First-principles data

crystal; space group; method; V/N [Å3/atom]
LaCu2P2; Fmmm; PBEsol; 16.5
CuZnGa6; C2/m; r²SCAN; 16.9
CsTlSiSe3; C2/m; r2SCAN+rVV10; 32.6
TaW2MoP4; P3m1; HSE06; 14.5
RaZrF6; Fm-3m; r²SCAN; 25.9
Ti2MoAu; Fm-3m; EAM (force field); 17.6
Na3Y2MnSe6; C2/m; r²SCAN; 24.3
Sr5Bi2Se2S6; P-3m1; r2SCAN+rVV10; 27.5